Calculated properties

r2SCAN meta-GGA predicts that tetragonal Fe3Rh (space group P4/mmm) has a conventional cell volume of 50.28 Å³ and a number of formula units Z of 1. DFT (PBEsol) gives tetragonal RbCu2Zn2As3 (space group P-4m2) a conventional cell volume of 161.8 Å³ and a number of atoms in the cell of 8.